[r²SCAN] HgAuPd6 (C2/m): volume of the unit cell (16 atoms) = 253.3 Å³
[DFT-LDA] Cd3S2Te (I-4m2): volume of the unit cell = 317.7 Å³, number of formula units Z = 2, volume per atom = 26.48 Å³